Simulation summary

MACE-MPA-0+D3(BJ) (machine-learned potential) run on I2LuNbP2 (Pm) finished: volume of the conventional unit cell = 167.8 Å³, number of formula units Z = 1
PBEsol run on PRbS3 (Immm) finished: volume of the conventional unit cell (Z = 4) = 541.1 Å³